Formula, Symmetry, Theory, Remark, Result
InBAs2, "Cm, No. 8", PET-OMAD-S (machine-learned potential), -, cell volume (Z = 8) 651.8 Å³; volume per atom 20.37 Å³
NaAgSe, I4/mmm, LAK, doubtful: the cell isn't fully relaxed, cell volume V (Z = 8) 775.0 Å³
CuCs2Cl, "Cmcm, No. 63", r²SCAN, -, volume of the conventional unit cell 675.6 Å³; number of atoms in the cell 16; volume per atom 42.22 Å³
MAX-phase GaMo2C, -, PET-OMAD-S (machine-learned potential), -, unit cell volume (8 atoms) 104.1 Å³; volume per atom 13.02 Å³
B2NP, "P3m1, No. 156", MACE-MPA-0 (machine-learned potential), -, volume of the conventional unit cell (Z = 1) 36.26 Å³
Ba2SF2, "P-3m1, No. 164", r²SCAN, -, unit cell volume 124.7 Å³; number of formula units Z 1
tausonite (TiSrO3), -, vdW-DF-cx, -, unit-cell volume (Z = 1) 59.71 Å³
Cu, "Fm-3m, No. 225", PBE, -, volume of the conventional unit cell 47.86 Å³; number of atoms in the cell 4
PbTl2HgCl4, "C2/m, No. 12", PBE0+SOC, -, unit cell volume (Z = 2) 525.1 Å³; volume per atom 32.82 Å³
Au5Pu, "P6/mmm, No. 191", r²SCAN, -, unit cell volume (Z = 1) 124.9 Å³
VNa2KO4, "I-42m, No. 121", PBEsol, -, volume of the conventional unit cell 240.0 Å³; number of formula units Z 2; volume per atom 15.00 Å³
CaMn(CO3)2, R-3, r2SCAN+U, -, "volume of the unit cell (hexagonal axes, 30 atoms) 337.5 Å³"